First-principles data

When Mg3ZnS4 [I-42m, #121] is calculated with r2SCAN, the cell volume is 350.2 Å³ and the number of formula units Z is 2.
We ran r2SCAN on zinc-blende cadmium monosulfide and found that its unit cell volume (8 atoms) is 203.1 Å³ and its volume per atom is 25.38 Å³.
When ZrPt2Se3Te3 [P3m1, #156] is calculated with rVV10, the cell volume is 229.5 Å³, the number of formula units Z is 1 and the volume per atom is 25.50 Å³.
When half-Heusler ScAuSn is calculated with PBEsol, the cell volume V is 263.9 Å³ and the number of atoms in the cell is 12.
We ran LDA on CaCu5-type YCu5 [P6/mmm] and found that its unit cell volume is 82.94 Å³, its number of atoms in the cell is 6 and its volume per atom is 13.82 Å³.
When uranium diantimonide (USb2) [Pa-3, #205] is calculated with r2SCAN, the volume of the conventional unit cell (12 atoms) is 419.5 Å³.
When BaSr2Co3O6 [C2] is calculated with HSE06, the volume of the unit cell (Z = 2) is 379.2 Å³.
We ran TPSS on NiSi2 [Fm-3m] and found that its conventional cell volume (12 atoms) is 156.8 Å³ and its volume per atom is 13.07 Å³.
We ran HSEsol on B33 HfPt [Cmcm, #63] and found that its unit cell volume is 145.8 Å³ and its number of atoms in the cell is 8.
When Cu2Al2SeS3 [C2, #5] is calculated with PET-OMAD-S (machine-learned potential), the unit cell volume is 300.7 Å³ and the number of formula units Z is 2.
We ran r2SCAN on TiWN3 [Imm2, #44] and found that its conventional cell volume (10 atoms) is 108.9 Å³.
When tetragonal thallium monoselenide [I4/mcm, #140] is calculated with PBE, the cell volume V (Z = 8) is 483.7 Å³.
When ZrGaSe [P4/nmm, #129] is calculated with LDA, the unit-cell volume is 110.1 Å³ and the number of atoms in the cell is 6.
When NaBiTi2O6 [P4/mmm] is calculated with PBEsol, the conventional cell volume is 115.1 Å³, the number of atoms in the cell is 10 and the volume per atom is 11.51 Å³.
We ran r2SCAN on NdMn2Si2 [I4/mmm] and found that its cell volume (Z = 2) is 177.8 Å³.
We ran r2SCAN on RbBa3(N3)Te3 [P2/m, #10] and found that its volume of the unit cell (30 atoms) is 1030 Å³ and its volume per atom is 34.32 Å³.